monoclinic Ag2As2O7 (space group C2/m, No. 12); r2SCAN meta-GGA; elastic constant (C46): 14.9 GPa
Ca2Pd2Zn (space group Immm); r2SCAN meta-GGA; elastic constant (C44): 20.2 GPa; elastic constant (C55): 23.8 GPa; elastic constant (C66): 39.3 GPa
Pb2CdTeO6 (space group C2/c); r2SCAN meta-GGA; elastic constant (C11): 155 GPa; elastic constant (C12): 74.0 GPa; elastic constant (C13): 104 GPa; elastic constant (C22): 155 GPa; elastic constant (C23): 85.9 GPa; elastic constant (C33): 189 GPa
cubic Zr4CoGa12 (space group Im-3m, No. 229); r2SCAN meta-GGA; elastic constant (C11): 182 GPa; elastic constant (C12): 80.8 GPa; elastic constant (C44): 62.3 GPa
rhombohedral BiScO3 (space group R-3, No. 148); r2SCAN meta-GGA; elastic constant (C15): 7.0 GPa
orthorhombic La3Mg2Pd3In (space group Amm2, No. 38); r2SCAN meta-GGA; elastic constant (C44): 24.4 GPa; elastic constant (C55): 30.1 GPa; elastic constant (C66): 33.0 GPa
monoclinic Sc4SiAsTe2 (space group P2/m, No. 10); r2SCAN meta-GGA; elastic constant (C46): 14.9 GPa
monoclinic AuSnF (space group C2, No. 5); r2SCAN meta-GGA; elastic constant (C46): -1.4 GPa
tetragonal LaSeF; r2SCAN meta-GGA; elastic constant (C11): 143 GPa; elastic constant (C12): 63.6 GPa; elastic constant (C13): 66.9 GPa; elastic constant (C33): 116 GPa; elastic constant (C44): 44.5 GPa; elastic constant (C66): 54.4 GPa
monoclinic PdIrTe4 (space group P2/m, No. 10); r2SCAN+rVV10; elastic constant (C46): 3.8 GPa
LaTiOSe2 (space group C2/m); r2SCAN meta-GGA; elastic constant (C46): 2.7 GPa
triclinic MnZrV2O6 (space group P1, No. 1); r2SCAN+U; elastic constant (C45): 0.4 GPa; elastic constant (C46): 2.1 GPa; elastic constant (C56): -0.1 GPa
tetragonal La2Sc2Si2C (space group I4/mmm, No. 139); r2SCAN meta-GGA; elastic constant (C11): 183 GPa; elastic constant (C12): 41.9 GPa; elastic constant (C13): 27.7 GPa; elastic constant (C33): 125 GPa; elastic constant (C44): 34.7 GPa; elastic constant (C66): 77.1 GPa
Y6AsTe5 (space group C2/m); r2SCAN+rVV10; elastic constant (C44): 51.9 GPa; elastic constant (C55): 51.6 GPa; elastic constant (C66): 33.6 GPa; elastic constant (C15): -22.3 GPa; elastic constant (C25): 22.1 GPa; elastic constant (C35): 0.7 GPa
monoclinic ZrSbSe4 (space group C2/m, No. 12); r2SCAN+rVV10; elastic constant (C44): 35.7 GPa; elastic constant (C55): 10.9 GPa; elastic constant (C66): 6.0 GPa; elastic constant (C15): 0.0 GPa; elastic constant (C25): -0.2 GPa; elastic constant (C35): -15.0 GPa
rhombohedral CoGaO3 (space group R-3, No. 148); r2SCAN+U; elastic constant (C11): 437 GPa; elastic constant (C12): 180 GPa; elastic constant (C13): 160 GPa; elastic constant (C33): 383 GPa; elastic constant (C44): 122 GPa; elastic constant (C14): 10.4 GPa
orthorhombic Zr2Rh5Ge (space group Pbam, No. 55); r2SCAN meta-GGA; elastic constant (C44): 114 GPa; elastic constant (C55): 118 GPa; elastic constant (C66): 75.0 GPa
monoclinic RbEu(SeO4)2 (space group C2/m, No. 12); r2SCAN meta-GGA; elastic constant (C44): 12.8 GPa; elastic constant (C55): 10.9 GPa; elastic constant (C66): 8.3 GPa; elastic constant (C15): -4.5 GPa; elastic constant (C25): -6.5 GPa; elastic constant (C35): -4.6 GPa
monoclinic SrMn(PO4)2 (space group C2/m, No. 12); r2SCAN+U; elastic constant (C46): -15.9 GPa
Na5AuO2Se (space group P4/mmm); r2SCAN meta-GGA; elastic constant (C11): 72.6 GPa; elastic constant (C12): 10.4 GPa; elastic constant (C13): 23.7 GPa; elastic constant (C33): 102 GPa; elastic constant (C44): 9.1 GPa; elastic constant (C66): 17.9 GPa
Co3O5F (space group P2/m); r2SCAN+U; elastic constant (C44): 104 GPa; elastic constant (C55): 191 GPa; elastic constant (C66): 121 GPa; elastic constant (C15): 18.7 GPa; elastic constant (C25): 10.4 GPa; elastic constant (C35): 35.0 GPa
orthorhombic La2YRhPd2Sn3 (space group Amm2, No. 38); r2SCAN meta-GGA; elastic constant (C44): 44.3 GPa; elastic constant (C55): 38.1 GPa; elastic constant (C66): 55.2 GPa
cubic Y3ZnN (space group Pm-3m, No. 221); r2SCAN meta-GGA; elastic constant (C11): 182 GPa; elastic constant (C12): 39.3 GPa; elastic constant (C44): 62.8 GPa
orthorhombic Sr2NbN3 (space group Cmc2_1, No. 36); r2SCAN meta-GGA; elastic constant (C11): 138 GPa; elastic constant (C12): 83.2 GPa; elastic constant (C13): 62.1 GPa; elastic constant (C22): 145 GPa; elastic constant (C23): 73.0 GPa; elastic constant (C33): 101 GPa